| compound | symmetry | system | theory | remark | result |
|---|---|---|---|---|---|
| Cs₃RbO₆ | R3̄c, #167 | - | r2SCAN+rVV10 | the magnetic order is undecided | largest local moment 0.23 μB; magnetisation μ0M 0.11 T; absolute spin polarisation at the Fermi level 100 %; energy by which FM order is favored over the best competing order 2 meV per magnetic atom |
| InHf₂N | P6₃/mmc, #194 | +2% (112̄0) biaxial strain | PBEsol | - | N(E) within ~0.2 eV of EF 0.362 states/eV per atom; strain energy 12.60 meV/atom; average of the two in-plane principal stresses (tension taken as positive) 5.918 GPa |